Computed values

When lutetium nickel boride (Lu2Ni21B6) in Fm-3m, cubic is calculated with DFT (r2SCAN), the volume per atom is 10.1 Å3/atom.
When rubidium copper manganese selenide (Rb2CuMnSe4) in Fddd, orthorhombic is calculated with r²SCAN+rVV10, the volume per atom is 28.2 Å3/atom.
We ran DFT-PBEsol on ordered KLiMg0.5Zn0.5Te2 in Cm, monoclinic and found that its volume per atom is 29.7 Å3/atom.
When SrCuO6I in P312, trigonal is calculated with hybrid DFT (HSE06), the volume per atom is 13.6 Å3/atom.